DFT results

[DFT (r2SCAN)] Ta2W5Mo5 (C2/m): resistivity times mean free path along worst axis = 11.6 ×10⁻¹⁶ Ω m²
[vdW-DF3-opt1] CaICl (C2/m): energy of mixing from CaI2 and CaCl2 in the R-3m structure = 9.145 meV/atom
[DFT (r2SCAN)] (2 1 0) ordered Mg0.25Zn0.75S surface (#215), a half-occupied layer of Zn termination above a half-occupied layer of S, Zn (out of MgZn) and 2 S, from the bulk band edges: surface electron affinity = 3.2 eV
[DFT (r2SCAN)] Y2InSn (Amm2): unscreened plasma energy of free electrons = 3.37 eV, least unscreened plasma energy over polarisations = 2.15 eV, lowest plasmon = 12.86 eV, sunlight absorbed by an opaque piece = 54 %, daylight through a 10 nm film = 33 %, width of hyperbolic range = 0.00 eV